Calculated properties

compound, symmetry, system, functional, remark, volumetric strain [%]
zirconium manganese oxide (ZrMn2O6), #162, under 10 GPa pressure, HSE, not the ground state, -3.806
Li3SbS4, I4/mmm, at 6 GPa, r²SCAN, -, -9.316
α-germanium monotelluride, #160, under 0.5 GPa pressure, r²SCAN, -, -1.658
ordered GaAs0.5Sb0.5, #156, under 6 GPa pressure, r²SCAN, -, -7.984